Calculated properties

[r2SCAN] intermetallic Pd5Pb3 (space group Pmma): volume of the conventional unit cell (Z = 4) = 608.0 Å³
[MACE-MPA-0+D3(BJ) (machine-learned potential)] MgSiO3 (space group R32): unit-cell volume (hexagonal axes, 30 atoms) = 262.1 Å³
[r2SCAN] MgCd3S3Se (space group Pmmm): unit cell volume = 163.4 Å³, number of formula units Z = 1, volume per atom = 20.43 Å³
[r2SCAN] Zn5Ga10Ge5As4P16 (space group I-4): conventional cell volume (80 atoms) = 1644 Å³, volume per atom = 20.55 Å³
[r2SCAN] Sr6P3N (space group Ia-3): cell volume V (Z = 8) = 2594 Å³
[r2SCAN+D4] TaSi2P4 (space group P63/mmc): unit cell volume = 269.4 Å³, number of atoms in the cell = 14, volume per atom = 19.24 Å³
[r2SCAN] lithium magnesium osmium oxide (Li3MgOsO5) (space group C2/c): unit cell volume (Z = 4) = 356.4 Å³
[SevenNet-0 (machine-learned potential)] uranium oxide (UO3) (space group P212121): cell volume (Z = 4) = 221.3 Å³
[PBEsol] intermetallic W2Mo4RuIr (space group Pmmm): volume of the unit cell (Z = 1) = 121.0 Å³, volume per atom = 15.12 Å³
[r2SCAN] Na2Nb3O6 (space group P-62m): volume of the conventional unit cell (Z = 1) = 135.1 Å³
[vdW-DF] intermetallic ZrAg2In (space group P2/m): conventional cell volume (Z = 1) = 87.11 Å³
[MACE-MPA-0 (machine-learned potential)] lead lanthanum niobium oxide (Pb2LaNbO6) (space group Pmm2): unit-cell volume = 182.3 Å³, number of atoms in the cell = 10
[rev-vdW-DF2] 1T-TiTe2: unit cell volume = 79.59 Å³, number of formula units Z = 1, volume per atom = 26.53 Å³
[PBEsol] gallium aluminum arsenide (Ga2AlAs3) (space group P3m1): cell volume = 138.1 Å³, number of formula units Z = 1, volume per atom = 23.01 Å³
[r2SCAN] Ta2Al3 (space group Fdd2): unit cell volume (Z = 8) = 640.3 Å³
[r2SCAN] zinc rhodium oxide (ZnRh2O5) (space group Cmcm): conventional cell volume = 377.0 Å³, number of atoms in the cell = 32